1. FeCoSb4 (space group P2/m): DFT (r2SCAN) total spin moment per formula unit 1.04 μB
2. tetragonal AlMn$_{2}$Ti (space group P4/mmm, tetragonal): DFT (LDA) (remark: other calculations of this phase find no net moment) total spin moment per formula unit 2.87 μB
3. trigonal MgP$_{2}$Zn$_{2}$ (space group P$\bar{3}$m1, trigonal): LAK total spin moment per formula unit 0.00 μB
4. orthorhombic BeMgSe$_{2}$ (space group Pna2$_{1}$, orthorhombic): r²SCAN+rVV10 total spin moment per formula unit 0.00 μB
5. orthorhombic HfLa$_{2}$O$_{5}$ (space group Pnma, orthorhombic): hybrid DFT (HSE06) total spin moment per formula unit 0.00 μB
6. tetragonal Co$_{3}$Ni$_{2}$RuSc$_{6}$ (space group I4mm, tetragonal): DFT (r2SCAN) (remark: another spin order may be lower) total spin moment per formula unit 1.17 μB
7. RbLaRu2O6 (space group R32): DFT (r2SCAN) total spin moment per formula unit 4.0 μB
8. CuCoBr2I2 (space group P1): DFT (r2SCAN) total spin moment per formula unit 0.00 μB